Computed values

Pb₂S (space group P3̄m1, #164) by r2SCAN+rVV10 -> magnetic moment 0.00 μB/formula unit
NaInTe₂ (space group I4̄2d, #122) by r2SCAN+rVV10 -> magnetic moment 0.00 μB/formula unit
CrZn₄ (space group I4/m, #87) by vdW-DF -> magnetic moment 3.56 μB/formula unit
niobium ditelluride (NbTe₂) (space group Cmc2₁, #36) by optB86b-vdW -> magnetic moment 0.00 μB/formula unit
BaBeUS₄ (space group P2₁/m, #11) by r²SCAN -> magnetic moment 2.00 μB/formula unit
Cs₂GeTeSe₂ (space group C2/m, #12) by r²SCAN -> magnetic moment 0.00 μB/formula unit
DyPt₂Si₂ (space group I4/mmm, #139) by r²SCAN (remark: 4f moments left out) -> magnetic moment 0.00 μB/formula unit
monoclinic GaAlO₃ by r²SCAN -> magnetic moment 0.00 μB/formula unit
CaCuFeGe₂ (space group I4̄m2, #119) by r²SCAN (remark: not the ground state) -> magnetic moment 2.86 μB/formula unit
CuAl₂O₃(OH) (space group P2₁/m, #11) by r2SCAN+D4 -> magnetic moment 0.00 μB/formula unit
K2MoCl6 (space group Fm-3m) by r2SCAN+U -> magnetic moment 0.00 μB/formula unit
NbTiCo₄ (space group F4̄3m, #216) by PBE -> magnetic moment 0.75 μB/formula unit
IrTl₂AsO₈ (space group Cmmm, #65) by HSE06 (remark: another spin order may be lower) -> magnetic moment 1.99 μB/formula unit
La₂FeAlSe₆ (space group Fm3̄m, #225) by PBEsol (remark: another spin order may be lower) -> magnetic moment 2.40 μB/formula unit
Y₂Co₉Ni₆Cu₂ (space group C2/m, #12) by r²SCAN -> magnetic moment 18.09 μB/formula unit
Rb₃Co₂F₉ (space group P6₃/mmc, #194) by r²SCAN (remark: another spin order may be lower) -> magnetic moment 8.01 μB/formula unit
NbGe₃₂Si₃₁ (space group P4̄3m, #215) by r²SCAN (remark: the magnetic order is undecided) -> magnetic moment 1.00 μB/formula unit
Cs₃CuTiS₄ (space group C2, #5) by r²SCAN -> magnetic moment 0.00 μB/formula unit
Fe₂PtNi (space group Cmmm, #65) by PBEsol (remark: another spin order may be lower) -> magnetic moment 6.4 μB/formula unit
Mg2Cr3N5 (space group P63/mmc) by r²SCAN -> magnetic moment 0.00 μB/formula unit
CsRbNiCl₅ (space group Imm2, #44) by PBEsol (remark: another spin order may be lower) -> magnetic moment 1.00 μB/formula unit
MnFeNi₆ (space group P4/mmm, #123) by LDA -> magnetic moment 9.19 μB/formula unit
FePt₂Cd (space group P4/mmm, #123) by PBEsol+SOC (remark: other calculations of this phase find no net moment) -> magnetic moment 3.56 μB/formula unit
BaCoAgP (space group P4/nmm) by r²SCAN -> magnetic moment 0.00 μB/formula unit